DFT results

Within PET-OMat-S (machine-learned potential), TiVO4 in Pmn2_1, No. 31 is found to have a volume of the conventional unit cell of 140.3 Å³ and a number of atoms in the cell of 12.
Within PET-OMAD-S+D3(BJ) (machine-learned potential), SrRuCdH6 in Cm, No. 8 is found to have a volume of the conventional unit cell of 180.3 Å³ and a number of formula units Z of 2.